Calculated properties

compound  symmetry  method  remark  net magnetic moment [μB/atom]
BaCu2P3Si  Ama2, orthorhombic  r2SCAN  -  0.0
Ag2F2K  R-3m, rhombohedral  r2SCAN  -  0.0
RbSnS2  R-3m  r2SCAN  the magnetic order is undecided  0.0
CaLaAsTe  P3m1  PBE  -  0.0